DFT results

DFT (r2SCAN) predicts that Mg2MnAl3S8 (space group R-3m) (at T = 600 K) (remark: metallic, and in good metals electrons carry most of the heat; the lattice part leaves out scattering by electrons, so may be too high) has a lattice thermal conductivity of 3.2 W/(m K), an isotopically pure lattice thermal conductivity of 3.2 W/(m K), a lattice thermal conductivity in 100 nm grains of 2.5 W/(m K), a lattice thermal diffusivity of 1.5 mm²/s, an isochoric heat capacity of 2.11 MJ/(m³ K) and a heat capacity weighted anharmonic linewidth percent of frequency of 4.6.

r2SCAN+rVV10 predicts that PdSnSe3 (space group C2/m) (at T = 300 K) has a lattice thermal conductivity of 5.3 W/(m K), an isotopically pure lattice thermal conductivity of 5.6 W/(m K), a lattice thermal conductivity in 100 nm grains of 3.9 W/(m K), a lattice thermal diffusivity of 3.6 mm²/s, an isochoric heat capacity of 1.49 MJ/(m³ K) and a heat capacity weighted anharmonic linewidth percent of frequency of 0.98.

DFT (r2SCAN) predicts that Ti2AlN MAX phase (at T = 600 K) (remark: metallic, and in good metals electrons carry most of the heat; by r2SCAN, their part is 41 W/(m K) at 300 K; the lattice part leaves out scattering by electrons, so may be too high) has a lattice thermal conductivity of 17 W/(m K), an isotopically pure lattice thermal conductivity of 17 W/(m K), a lattice thermal conductivity in 100 nm grains of 13 W/(m K), a lattice thermal diffusivity of 5.7 mm²/s, an isochoric heat capacity of 2.97 MJ/(m³ K) and a heat capacity weighted anharmonic linewidth percent of frequency of 0.97.

r2SCAN+rVV10 gives Rb3PS4 (space group Pnma) (at T = 300 K) a lattice thermal conductivity of 0.40 W/(m K), an isotopically pure lattice thermal conductivity of 0.40 W/(m K), a lattice thermal conductivity in 100 nm grains of 0.37 W/(m K), a lattice thermal diffusivity of 0.31 mm²/s, an isochoric heat capacity of 1.29 MJ/(m³ K) and a heat capacity weighted anharmonic linewidth percent of frequency of 5.7.

DFT (r2SCAN) predicts that gamma-TaON (at T = 600 K) has a lattice thermal conductivity of 4.4 W/(m K), an isotopically pure lattice thermal conductivity of 4.4 W/(m K), a lattice thermal conductivity in 100 nm grains of 3.3 W/(m K), a lattice thermal diffusivity of 1.6 mm²/s, an isochoric heat capacity of 2.81 MJ/(m³ K) and a heat capacity weighted anharmonic linewidth percent of frequency of 4.6.

r2SCAN+U predicts that β-MnTe2O5 (at T = 300 K) has a lattice thermal conductivity of 1.8 W/(m K), an isotopically pure lattice thermal conductivity of 1.8 W/(m K), a lattice thermal conductivity in 100 nm grains of 1.5 W/(m K), a lattice thermal diffusivity of 0.86 mm²/s, an isochoric heat capacity of 2.14 MJ/(m³ K) and a heat capacity weighted anharmonic linewidth percent of frequency of 3.6.

DFT (r2SCAN) gives YAgHfS4 (space group Imma) (at T = 300 K) a lattice thermal conductivity (a) of 2.2 W/(m K), a lattice thermal conductivity (b) of 1.8 W/(m K) and a lattice thermal conductivity (c) of 1.8 W/(m K).

DFT (r2SCAN) gives AgSb5O13 (space group Cmcm) (at T = 300 K) a lattice thermal conductivity of 3.1 W/(m K), an isotopically pure lattice thermal conductivity of 3.1 W/(m K), a lattice thermal conductivity in 100 nm grains of 2.7 W/(m K), a lattice thermal diffusivity of 1.3 mm²/s, an isochoric heat capacity of 2.38 MJ/(m³ K) and a heat capacity weighted anharmonic linewidth percent of frequency of 1.9.